Computed values

crystal & space group & system & method & result \\
\hline
cubic double perovskite Ba$_{2}$O$_{6}$ScTa & - & - & HSE06+D3 & ΔH$_{f}$ -3.44 eV/atom \\
CLi$_{2}$N$_{2}$ & #139 & +2% uniaxial strain along [001] & PBE & calculated band-gap energy 3.77 eV \\